Calculated properties

Formula, Symmetry, Case, Method, Remark, Result
ordered Mg0.25Zn0.75O, Pmn21, -, r2SCAN meta-GGA, -, specific heat capacity at 300 K 0.553 J/(g K)
ScLiGe (20-21) surface, P-62m, -, r2SCAN meta-GGA, -, γ_surf 1.24 J m-2
Ti3VCo4, P4/mmm, -, MACE-MPA-0 (machine-learned potential), -, Voigt–Reuss–Hill shear modulus 31.19 GPa; aggregate Young's modulus Y (VRH) 87.96 GPa; C11 181.8 GPa; C12 166.4 GPa; C13 149.9 GPa; C33 178.1 GPa
Sr2TeBr2, P-3m1, -, HSE06 hybrid DFT, -, theoretical band gap 3.73 eV
ZrPd5Ga2, I4/mmm, -, r2SCAN meta-GGA, -, principal EFG component V_zz at the Zr site -1.14 ×10²¹ V/m²; EFG asymmetry (Zr) 0.00; Zr NQCC (absolute value) 4.84 MHz; highest Zr NQR frequency 1.45 MHz; principal EFG component V_zz at the Ga site -3.36 ×10²¹ V/m²; EFG asymmetry (Ga) 0.00
Ta4CN, P-3m1, -, r2SCAN meta-GGA, -, atomic volume 13.6 Å³ per atom
α-Al2O3, R-3c, F on O's site next to a vacancy of O, HSE06 hybrid DFT, F_O–v_O(-2) has rearranged away from the named sites; at or just beyond a band edge in HSE06, triple acceptor level (2−/3−) above E_v 8.15 eV; triple acceptor level (2−/3−) below E_c -0.05 eV
ordered Ga0.5Al0.5Sb, P-4m2, at a temperature of 600 K, r2SCAN+rVV10, -, lattice thermal conductivity 17 W m⁻¹ K⁻¹; lattice thermal conductivity without isotope scattering 17 W m⁻¹ K⁻¹; lattice thermal conductivity at a grain size of 100 nm 5.8 W m⁻¹ K⁻¹; thermal diffusivity of the lattice 12 mm²/s; volumetric specific heat at constant volume 1.41 MJ/(m³ K); specific-heat-weighted anharmonic phonon linewidth in percent of frequency 1.2
Al2Zn5S8, C2, -, HSE06 hybrid DFT, -, theoretical band gap 3.61 eV
beta-HfNI, -, -, r2SCAN+rVV10, -, D_calc 8.58 g/cm^3; ΔE vs. competing phases 40 meV atom⁻¹; E_coh per atom 5.95 eV per atom
IrSnS4, C2/m, -, r2SCAN+rVV10, -, magnetic polarization J 0.026 T; spin polarization at E_F -2 %
La2IrPdZn, P4/nmm, -, r2SCAN meta-GGA, -, La 5d orbital occupancy per atom 2.1; occupied La 5d band centre relative to E_F -2.36 eV; La 4f orbital occupancy per atom 0.2; occupied La 4f band centre relative to E_F -2.01 eV; Ir 5d orbital occupancy per atom 8.1; occupied Ir 5d band centre relative to E_F -2.33 eV
GaAl6P6As, R3m, "neutral As-on-P antisite (site 6 of 6), 42-atom cell", r2SCAN+D4, -, theoretical maximum gap around the Fermi energy 1.708 eV; theoretical energy of the lowest unoccupied state relative to the highest occupied state 1.708 eV
Ga2Pd6La3, Im-3m, -, r2SCAN meta-GGA, -, elastic constant C11 110 GPa; elastic constant C12 62.3 GPa; elastic constant C44 51.7 GPa
Ba2Rh3PdSb4, P-4m2, -, r2SCAN meta-GGA, -, real part of the dielectric function at 633 nm -2.3; absorptive part ε_2 of the complex permittivity for 633 nm light 8.9
MgCu2GeTe4, I-42m, aluminum dopant on a magnesium site, HSE06 hybrid DFT, -, donor level (+/0) above E_v 0.85 eV; donor level (+/0) below E_c 0.03 eV
GaBi3Se6, R3m, -, rVV10, -, lowest ω_opt(Γ) (< 0 if imaginary) -27.95 1/cm
MgSeO4, Pnma, at 300 K, r2SCAN meta-GGA, -, 50% quantile of the κ_L-weighted phonon frequency distribution for a 100 nm grain size 85 1/cm; 90% quantile of the κ_L-weighted phonon frequency distribution for a 100 nm grain size 287 1/cm
Bi4BaO6Br2, I4/mmm, -, r2SCAN+rVV10, -, Pugh's ratio B/G 1.64; P-wave velocity V_P 3.27 km/s; sound velocity v_T (shear mode) 1.90 km/s; average acoustic velocity 2.11 km/s; Debye temperature (Θ_D) 233 K; amorphous limit of the lattice thermal conductivity 0.54 W m⁻¹ K⁻¹
In3SbS2, Pmn21, -, r2SCAN+rVV10, -, ε_2^inter(0.5 eV) 22; ε_2^inter(0.75 eV) 17; ε_2^inter(1 eV) 13; ε_2^inter(1.25 eV) 11; ε_2^inter(1.5 eV) 14; ε_2^inter(2 eV) 12
BiMgO3, R-3, -, r2SCAN meta-GGA, -, hull distance 99 meV atom⁻¹; E_coh per atom 4.26 eV per atom; D_calc 6.94 g/cm^3; formation energy per atom including spin-orbit coupling -1.655 eV per atom
ordered YIn1.5Al1.5, Pmmm, -, r2SCAN meta-GGA, -, elastic shear modulus 44.4 GPa; Young's modulus E 110 GPa; Poisson coefficient 0.23; D_calc 5.75 g/cm^3; hydrostatic bulk modulus 68.2 GPa; A_U 0.01
kotoite (Mg3B2O6), -, "fluorine dopant on an oxygen site, Wyckoff position 8h (0.2, 0.7, 0.36)", r2SCAN with HSE06 band edges, -, "zero-phonon energy for hole capture at a centre of charge -1 4.59 eV; relaxation energy E_rel (hole capture, initial charge -1) 1.90 eV; average phonon energy for hole capture in charge state -1 108 meV; lower bound on the Huang–Rhys factor S for hole capture in charge state -1 17.5; classical hole capture barrier (q = -1) 0.96 eV; emission peak energy for radiative hole capture in charge state -1 2.70 eV"
Gd3NiAl3Ge2, P-62m, -, MACE-MPA-0 (machine-learned potential), -, atomic volume 19.9 Å³ per atom
BeZnS2, P-4m2, -, HSE06 hybrid DFT, -, theoretical band gap 4.12 eV
Ag2Cu7, I4/mmm, -, r2SCAN meta-GGA, -, atomic volume 12.8 Å³ per atom
Y6Ge2As3Se, C2/m, -, r2SCAN meta-GGA, -, ω_p 2.50 eV; root-mean-square Fermi velocity 4.47 ×10⁵ m/s; resistivity–mean free path product (ρλ) 38.1 ×10⁻¹⁶ Ω m²; lowest plasma frequency ω_p 1.95 eV; maximum plasma energy ħω_p 3.26 eV; ρλ product along the best axis 22.6 ×10⁻¹⁶ Ω m²
YbLiFr2Br6, Fm-3m, -, r2SCAN+rVV10, -, average Fr Bader charge 0.86 e; average Li Bader charge 0.92 e; average Yb Bader charge 1.93 e; average Br Bader charge -0.76 e
Cd2SnGeP4, I-4, "Ge vacancy, in the growth that favours it most", r2SCAN with HSE06 band edges, -, energy of formation for net charge +2 with the electron chemical potential at the VBM 1.02 eV; energy of formation for net charge +1 with the electron chemical potential at the VBM 1.48 eV; energy of formation for net charge 0 with the electron chemical potential at the VBM 1.54 eV; energy of formation for net charge -1 with the electron chemical potential at the VBM 3.06 eV; energy of formation for net charge -2 with the electron chemical potential at the VBM 4.54 eV
wurtzite GaN, P63mc, Ta on Ga's site, r2SCAN with HSE06 band edges, further charges may be stable, double donor level (2+/+) above E_v 2.78 eV; double donor level (2+/+) below E_c 0.42 eV
CuSnP2, I-42d, -, HSE06 hybrid DFT, -, lowest ω_opt(Γ) (< 0 if imaginary) 89.06 1/cm
MoMgO4, P21/c, -, HSE06 hybrid DFT, -, lowest ω_opt(Γ) (< 0 if imaginary) 15.27 1/cm